Calculated properties

Electrons as charge carriers in paracelsian (barium aluminum silicate) was studied in r²SCAN with spin–orbit coupling, where its peak thermoelectric power factor per relaxation time at 300 K equals 2.9 ×10¹⁰ W/(m K² s), its peak thermoelectric power factor per relaxation time at 600 K equals 7.9 ×10¹⁰ W/(m K² s) and its peak thermoelectric power factor per relaxation time at 900 K equals 15 ×10¹⁰ W/(m K² s).